## TaB<sub>2</sub>(0001) (P6/mmm) deposited on SnO(001) (P4/nmm)
r2SCAN+rVV10 results
shortest distance across: 2.72 Å
interface dipole: 0.84 eV

## YBO<sub>3</sub>(100) (Cmcm) deposited on RbLuO<sub>2</sub>(0001) (R-3m)
r2SCAN+rVV10 results
shortest distance across: 3.00 Å

## MgPd(100) (Pm-3m) deposited on Y<sub>2</sub>Ge<sub>2</sub>O<sub>7</sub>(001) (P4<sub>3</sub>2<sub>1</sub>2)
r2SCAN+rVV10 results
shortest distance across: 1.98 Å

## P6/mmm YSi2(11-20) on Pnma TaVO5(010)
r2SCAN+rVV10 results
shortest distance across: 1.71 Å
interface dipole: -2.31 eV

## Al(110) (Fm-3m) deposited on K<sub>2</sub>SnCl<sub>6</sub>(110) (Fm-3m)
r2SCAN+rVV10 results
shortest distance across: 2.24 Å
interface dipole: -0.254 eV

## Rh(100) (Fm-3m) deposited on AgTcO<sub>4</sub>(001) (I4<sub>1</sub>/a)
r2SCAN+rVV10 results
shortest distance across: 2.00 Å
interface dipole: -0.44 eV

## Ag(111) (Fm-3m) deposited on BaO<sub>2</sub>H<sub>2</sub>(10-1) (P2<sub>1</sub>/c), lattice match 2
r2SCAN+rVV10 results
shortest distance across: 2.32 Å
interface dipole: 1.75 eV

## InBi(001) (P4/nmm) deposited on LuVO<sub>4</sub>(110) (I4<sub>1</sub>/amd)
r2SCAN+rVV10 results
shortest distance across: 2.90 Å
interface dipole: -0.62 eV